compound & space group & system & functional & remark & result \\
\hline
monoclinic InGaTe$_3$ & P2$_1$/c & - & HSE & - & lattice constant a 7.494 Å; lattice constant b 8.258 Å; lattice constant c 13.44 Å; density 5.387 g/cm³; mean distance to the nearest neighbour 2.659 Å; β of the conventional cell 122.7 ° \\
orthorhombic LaIr$_2$Ga$_5$ & Immm & - & r²SCAN & - & interband ε2 (0.5 eV) 41; interband ε2 (0.75 eV) 35; interband ε2 (1 eV) 35; interband ε2 (1.25 eV) 24; interband ε2 (1.5 eV) 21; interband ε2 (2 eV) 18 \\
orthorhombic Ca$_3$Co$_2$O$_7$ & Cmc2$_1$ & - & r2SCAN+U & - & energy of formation -2.1 eV/atom \\
PtCu5Al4 & P3m1 & -1.2% biaxial strain in the (0001) plane & GGA-PBEsol & doubtful & density of states within about 0.2 eV of the Fermi level 0.295 states/eV per atom \\
orthorhombic Sr$_7$SnN$_6$ & Pbcn & - & r²SCAN & - & r2SCAN gap without the coupling 1.45 eV \\
tetragonal TaWRu$_4$Rh$_2$ & P4/mmm & - & GGA-PBEsol & without LO-TO splitting & top optical phonon 233 cm-1 \\
barium gadolinium niobate double perovskite & I4/m & - & r2SCAN and HSE06 & - & highest polar longitudinal frequency 699 cm-1 \\
triclinic Bi$_4$V$_2$O$_{11}$ & P1 & - & r2SCAN+rVV10 & - & hole mass (at 3° from b) 2.6 m_e; hole mass (at 7° from the normal to the bc plane) 5.8 m_e; hole mass (at 5° from the normal to the ab plane) 22 m_e \\
tetragonal Cu$_2$MnAlTe$_4$ & I$\bar{4}$2m & - & r2SCAN+rVV10 & - & elastic constant (C11) 65.7 GPa; elastic constant (C12) 50.9 GPa; elastic constant (C13) 47.5 GPa; elastic constant (C33) 67.0 GPa; elastic constant (C44) 19.1 GPa; elastic constant (C66) 21.1 GPa \\
monoclinic hafnium tritelluride(102) & P2$_1$/m & - & r2SCAN+rVV10 & perhaps lowered by a distortion & surface energy 0.3 J/m2 \\
orthorhombic YCoSi & Pnma & - & r²SCAN & - & mass that the first step takes up as Cu 90.3 % \\
trigonal Ce$_2$AmO$_6$ & P$\bar{3}$m1 & - & r²SCAN & - & interband ε2 (0.5 eV) 0.32; interband ε2 (0.75 eV) 0.03; interband ε2 (1 eV) 0.77; interband ε2 (1.25 eV) 3.0; interband ε2 (1.5 eV) 4.0; interband ε2 (2 eV) 2.0 \\
tetragonal Pd$_4$Se & P$\bar{4}$2$_1$c & - & r²SCAN & - & mean interband ε2 from 800 to 2500 nm 43 \\
interface of AlAsP (P fraction 0.8125) with AlGaP (Al fraction 0.375) on GaAs$_{0.1875}$P$_{0.8125}$(001) & - & - & HSE06+SOC & - & electron barrier from the first layer into the second 0.320 eV; hole barrier from the first layer into the second -0.249 eV; theoretical first layer's gap 2.105 eV; theoretical second layer's gap 2.176 eV \\
Pd5AgSb & P4/mmm & - & r²SCAN & - & electrons per atom (filled shells, Sb 5p) 3.1; band centre from the Fermi level (filled shells, Sb 5p) -4.35 eV \\
hexagonal CaFeAl$_9$ & P6$_3$/mmc & - & r²SCAN & - & mean Bader charge (Ca) 1.39 e; mean Bader charge (Fe) -5.21 e; mean Bader charge (Al) 0.42 e \\
monoclinic RbMnPuSe$_3$ & P2$_1$/m & - & r2SCAN+rVV10 & - & band centre from the valence band top (filled shells, Pu 5f) -0.79 eV; electrons per atom (filled shells, Se 4p) 4.8; band centre from the valence band top (filled shells, Se 4p) -2.73 eV \\
monoclinic AgCrF$_4$ & P2$_1$/c & - & r2SCAN+U & - & field gradient Vzz (Ag) 10.9 ×10²¹ V/m²; field gradient's asymmetry (Ag) 0.59; field gradient Vzz (Cr) -5.07 ×10²¹ V/m²; field gradient's asymmetry (Cr) 0.10; quadrupole coupling size (Cr) 18.4 MHz; highest NQR line (Cr) 9.20 MHz \\
cubic WSb$_2$ & Pa$\bar{3}$ & - & r²SCAN & - & density 9.509 g/cm³; mean distance to the nearest neighbour 2.755 Å; lattice constant a 6.683 Å; shortest distance from W to another atom 2.755 Å \\
cubic TiMnCoPt & F$\bar{4}$3m & - & r²SCAN & - & mean Bader charge (Ti) 1.54 e; mean Bader charge (Mn) 0.71 e; mean Bader charge (Co) -0.38 e; mean Bader charge (Pt) -1.86 e \\
orthorhombic Pr$_3$Ni$_4$Ge$_4$ & Immm & - & r²SCAN & - & electron phonon coupling lambda 0.55; three lowest branches share of lambda 23 %; superconducting temperature without 4f moments 1.5 K; superconducting temperature anisotropic without 4f moments 1.6 K; superconducting temperature by McMillan's formula without 4f moments 1.6 K; superconducting temperature by Allen and Dynes formula without 4f moments 1.7 K \\
Ba3Sb2O8 & R-3m & - & HSE & - & theoretical band gap 4.7 eV \\
orthorhombic Mg$_2$InSbN$_4$ & Pmn2$_1$ & antimony-site vacancy, atomic chemical potentials pinned by the products of host decomposition & r2SCAN with HSE06 band edges & further charges may be stable & formation energy with Fermi level in mid gap 4.14 eV \\
trigonal Sr$_2$CaBi$_2$ & P$\bar{3}$m1 & calculated at 600 K & r2SCAN+rVV10 & - & frequency below which heat is carried in 100 nm grains (50%) 36 cm-1; frequency below which heat is carried in 100 nm grains (90%) 124 cm-1 \\